DFT results

Crystal  Symmetry  Method  Result
NbVPd10  C2/m  GGA-PBEsol  cell volume V 349.1 Å³; number of atoms in the cell 24
BaSr2CaS4  Cmmm  HSE  cell volume V 442.6 Å³; number of atoms in the cell 16
Au5Sn  C2  GGA-PBEsol  conventional cell volume 214.6 Å³; number of formula units Z 2
Co3Rh5  R-3m  r²SCAN  cell volume (hexagonal axes, 24 atoms) 310.1 Å³; volume per atom 12.92 Å³
Mo2CoRh3Cu2  C222  r²SCAN  cell volume V 210.5 Å³; number of formula units Z 2; volume per atom 13.15 Å³
Cu2B2STeSe2  C2  GGA-PBEsol  unit cell volume 269.5 Å³; number of formula units Z 2; volume per atom 16.84 Å³
AlB5N4P2  P-6m2  GFN1-xTB (tight binding)  unit cell volume 147.5 Å³; number of atoms in the cell 12; volume per atom 12.29 Å³
tetragonal barium dioxide  I4/mmm  r²SCAN  unit cell volume 99.66 Å³; number of formula units Z 2